Task: estimate the r2SCAN result for Ti2NbN3 (space group Immm, no. 71) (biaxially strained by -2% in the (010) plane).
Answer: d_max from N to its first coordination shell 2.170 angstrom and strain component in the direction normal to (010) 0.806 %

Q: What does HSE06 give for chalcopyrite lithium indium telluride?
A: The calculated minimum vertical gap between the valence and conduction bands is 2.29 eV, the ρ_calc is 4.72 g cm⁻³ and the energy relative to competing phases is -44 meV atom⁻¹.
In the lab, it shows a band gap of 1.5 eV (tetragonal, direct) and a density of 4.87 g/cm³ (tetragonal).

Q: What does r2SCAN give for CuNiRhS4 (space group Imma, no. 74)?
A: The elastic constant C11 is 179 GPa, the elastic constant C12 is 79.2 GPa, the elastic constant C13 is 87.4 GPa, the elastic constant C22 is 176 GPa, the elastic constant C23 is 90.7 GPa and the elastic constant C33 is 170 GPa.

Q: What does r2SCAN give for Ti2O(PO4)2 (space group P-1) (at 300 K)?
A: The wavenumber below which modes carry 50% of the heat in a polycrystal with 100 nm grains is 78 cm-1.

Q: What does r²SCAN+rVV10 shifted to the HSE06 gap give for SrAu2SiSe4 (space group I222, no. 23)?
A: The calculated absorption onset energy minus bandgap is 1.22 eV, the photon energy at which the direct absorption coefficient reaches 10 μm⁻¹ is 3.00 eV, the α_direct at λ = 589 nm is 0.35 per μm and the ideal PCE at 0.5 μm absorber thickness (direct transitions only) is 9.0 %.

Q: What does r2SCAN give for lanthanum oxyselenide (La2O2Se) (space group I4/mmm, no. 139)?
A: The first-neighbor distance r(La–O) is 2.37 angstrom and the first-neighbor distance r(La–Se) is 3.45 angstrom.

Task: estimate the DD-RSH-CAM result for the point defect Mg_Al in Ga7AlO12 (space group P-1, no. 2) (remark: further charges may be stable).
Answer: E(0/1−) - E_VBM 1.96 eV and E_CBM - E(0/1−) 3.99 eV

Task: estimate the HSE06 result for Na2MgSnSe4 (space group C2, no. 5).
Answer: calculated minimum vertical gap between the valence and conduction bands 2.36 eV, calculated SOC-corrected band gap 2.27 eV and calculated SOC-corrected minimum direct gap 2.27 eV

Task: estimate the r2SCAN result for a thin film exposing the (110) face of Pt8Pd (around 12 Å thick, {100} surface in the parent cubic setting, substitutional Ni on the outermost Pt sites).
Answer: vacuum work function 4.38 eV

Task: estimate the r2SCAN result for Sc6Mg5Sn (space group Cmmm).
Answer: calculated SOC-corrected band gap 0.00 eV

Task: estimate the r2SCAN result for Ta8Nb3 (space group C2/m, no. 12).
Answer: electronic DOS in a window of about ±0.4 eV centered on the Fermi energy 1.305 states/eV per atom

Task: estimate the r²SCAN + SOC result for Ba2BiInSe5 (space group Cmc21, no. 36).
Answer: intrinsic conductivity per unit relaxation time (σ/τ) at T = 900 K 0.0019 ×10¹⁸ per Ω m s

Task: estimate the r2SCAN result for YbCoC2 (space group Amm2, no. 38).
Answer: electric field gradient Vzz at Co 7.93 ×10²¹ V/m², quadrupole asymmetry parameter for cobalt 0.68, Co quadrupolar coupling constant CQ (absolute value) 80.5 MHz, maximum cobalt nuclear quadrupole resonance (NQR) frequency 16.4 MHz, electric field gradient Vzz at C -2.82 ×10²¹ V/m² and quadrupole asymmetry parameter for carbon 0.96

Q: What does Boltzmann equation in PBEsol give for Hf2InN (space group P63/mmc) (temperature: 300, grain: 20)?
A: The phonon ⟨Γ/ω⟩ at 300 K (PBEsol, BTE) is 0.45 % and the κC/(κP + κC) at T = 300 K (PBEsol phonon BTE) is 0.40 %.

Q: What does PBEsol+DMFT give for TaW3NiSi7 (space group Pmm2)?
A: The largest persistent d-electron local moment in the paramagnet is 0.019 μB, the instantaneous d-shell moment (maximum over sites) is 0.999 μB and the quasiparticle mass enhancement 1/Z is 1.009.

Q: What does HSE06 give for Co2MnNiB2 (space group Fmm2, no. 42) ([001], [100] shear strain component = +2.25%)?
A: The total magnetic moment per atom is 1.16 μB per atom.